Q: What does r2SCAN give for Rb3AgSi4 (Pmmn)?
A: The magnetic moment is 0.00 μB per formula unit.

Q: What does PBEsol give for CuHCl2F (Pnma)?
A: The magnetic moment is 0.00 μB per formula unit.

Task: estimate the r2SCAN+U result for CrO(OH) (Pmn21).
Answer: magnetic moment 0.00 μB per formula unit

Task: estimate the HSE06 result for CrFe3Sb4 (P-3m1) (remark: other calculations of this phase find no net moment).
Answer: magnetic moment 11.59 μB per formula unit

Task: estimate the r2SCAN result for RhPd3In3Ga (P4/nmm).
Answer: magnetic moment 0.00 μB per formula unit

Q: What does r2SCAN give for Y5Si4 (Pnma)?
A: The magnetic moment is 2.37 μB per formula unit.

Task: estimate the r2SCAN result for NiRhCu2ZnAl3 (R3m).
Answer: magnetic moment 0.00 μB per formula unit

Q: What does r2SCAN give for Sr2Ac6O11 (R-3m)?
A: The magnetic moment is 0.00 μB per formula unit.